Calculated properties

An isolated sheet of rhombohedral graphite (carbon) (R-3m) (3-layer slab) was studied in LDA, where its energy of cleavage equals 0.1 J/m².
BaBr2 (barium bromide) (P-3m1) was studied in r²SCAN+rVV10, where its net magnetization equals 0.0 μB/atom.